DFT results

Compound & Space group & Case & Functional & Result \\
\hline
ThCo$_{3}$ & Cmcm, No. 63 & (010) surface plane & r2SCAN & surface energy 1.1 J/m2 \\
LaY3Au4 & R-3m & - & r2SCAN & states at the Fermi level 0.52 per eV per atom \\